Simulation summary

Hf5Sc5C2N8 (R-3m, #166)
functional: r2SCAN
volume of the conventional unit cell (hexagonal axes, 60 atoms): 700.2 Å³
volume per atom: 11.67 Å³

Al2PdCr (P4/mmm, #123)
functional: r2SCAN
volume of the conventional unit cell: 57.40 Å³
number of formula units Z: 1
volume per atom: 14.35 Å³

SnFe8Cs8Ge15O48 (P1, #1)
functional: r²SCAN+U
volume of the conventional unit cell: 1436 Å³
number of formula units Z: 1

Hf2In4Ga (P4/mbm)
functional: PBEsol
volume of the conventional unit cell: 303.0 Å³
number of atoms in the cell: 14